First-principles data

Within r2SCAN+rVV10, YbRuO3 (space group Pnma) (remark: another spin order may be lower) is found to have a magnetic moment of 2.0 μB/formula unit.

Within HSE06 hybrid DFT, VPb2Cl6 (space group C2/m) (remark: another spin order may be lower) is found to have a total magnetic moment of 3.00 μB per formula unit.

Within r2SCAN meta-GGA, Y₃Sb (space group P4₂/n, No. 86) (remark: the magnetic order is undecided) is found to have a total spin moment per formula unit of 0.00 μB.

L12 TiCo3 (space group Pm-3m) was studied in rSCAN (remark: doubtful), where its net moment equals 2.75 μB/formula unit.

BeOsV₅Si (space group Pmm2, No. 25) was studied in r2SCAN meta-GGA, where its magnetic moment equals 0.51 μB/formula unit.

LiNbO2F2 (space group I-4m2) was studied in r2SCAN+rVV10, where its net moment equals 0.00 μB/formula unit.

Within r2SCAN+rVV10, Bi₁₁Ni₇CoZrEr₁₀ (space group P1, No. 1) (remark: 4f moments left out) is found to have a magnetic moment of 0.00 μB/formula unit.

Zr₂₀ThLu₆C₂₆ (space group Fm3̄m, No. 225) was studied in r2SCAN meta-GGA (remark: the magnetic order is undecided), where its magnetic moment per formula unit equals 0.00 μB.